1. monoclinic yttrium uranium plutonium nitride Y2UPu3N6 [#12]: DFT-r2SCAN nearest neighbours (U–N) 2.30 Å, nearest neighbours (Y–N) 2.44 Å, nearest neighbours (Pu–N) 2.50 Å